## Co5Ta4As5 (I-4), sulfur-on-arsenic substitution, site 2c at 0 0.5 0.25
r2SCAN with HSE06 band edges results
(+1/0) donor level above the valence band: 1.83 eV
(+1/0) donor level below the conduction band: 0.05 eV

## tricalcium tungstate (Ca3WO6) (R-3), oxygen vacancy, site 18f at 0.03 0.19 0.4
HSE06 hybrid DFT results
remark: further charges may be stable
(+2/+1) double donor level above the valence band: 3.50 eV
(+2/+1) double donor level below the conduction band: 1.37 eV
(+1/0) donor level above the valence band: 4.16 eV
(+1/0) donor level below the conduction band: 0.72 eV

## cubic perovskite potassium trifluoromagnesate, magnesium on the potassium site
HSE06 hybrid DFT results
(+1/0) donor level above the valence band: 7.56 eV
(+1/0) donor level below the conduction band: 2.05 eV
(0/-1) acceptor level above the valence band: 8.10 eV
(0/-1) acceptor level below the conduction band: 1.51 eV

## Bi2Ge2S5 (P-3m1), bismuth vacancy
r2SCAN+rVV10 with HSE06 band edges results
remark: further charges may be stable; By its imaginary polar vibration the perfect crystal would distort at 0 K, and these numbers are for the undistorted form
(+1/-3) transition level above the valence band: 0.02 eV
(+1/-3) transition level below the conduction band: 0.96 eV

## Bi2Mg2Sr (P-3m1), tellurium-on-bismuth substitution
r2SCAN+rVV10 with HSE06 band edges results
(+1/0) donor level above the valence band: 1.12 eV
(+1/0) donor level below the conduction band: 0.00 eV

## Al2GaAs3 (Cc), gallium vacancy
r2SCAN with HSE06 band edges results
(-1/-2) double acceptor level above the valence band: 0.77 eV
(-1/-2) double acceptor level below the conduction band: 1.31 eV
(-2/-3) triple acceptor level above the valence band: 1.28 eV
(-2/-3) triple acceptor level below the conduction band: 0.79 eV

## Si2(CN2)N2 (Aea2), interstitial Ti
HSE06 hybrid DFT results
(+3/+2) triple donor level above the valence band: 0.53 eV
(+3/+2) triple donor level below the conduction band: 5.26 eV
(+2/+1) double donor level above the valence band: 2.22 eV
(+2/+1) double donor level below the conduction band: 3.57 eV
(+1/0) donor level above the valence band: 2.86 eV
(+1/0) donor level below the conduction band: 2.94 eV

## Ba3As2P4O16 (C2/c), oxygen vacancy, site 8f at 0.18 0.16 0.46
HSE06 hybrid DFT results
remark: further charges may be stable
(+2/+1) double donor level above the valence band: 2.81 eV
(+2/+1) double donor level below the conduction band: 3.36 eV
(+1/0) donor level above the valence band: 2.89 eV
(+1/0) donor level below the conduction band: 3.28 eV